Simulation summary

| compound | symmetry | system | theory | result |
|---|---|---|---|---|
| tetragonal intermetallic GaSn2Bi | P4/mmm | - | r2SCAN+rVV10 | elastic constant C11 56.1 GPa; elastic constant C12 48.4 GPa; elastic constant C13 51.0 GPa; elastic constant C33 58.4 GPa; elastic constant C44 13.5 GPa; elastic constant C66 20.2 GPa |
| triclinic Cr2NbV3(PO4)6 | P1 | - | r2SCAN+U | effective mass of holes at an angle of 7° to [101] 10 m₀ |
| yttrium scandium telluride YSc2Te4 | - | (001)-oriented slab, film thickness ~13 Å, plane indexed on the ordered lattice, S replacing the outermost Te atoms | v2-sregTM | computed band gap E_g 0.00 eV |
| Sn4Si9C | Cm | +1.6% uniaxial strain along [001] | HISS+SOC | strain energy 3.067 meV/atom; σ (uniaxial, tension positive) 2.852 GPa |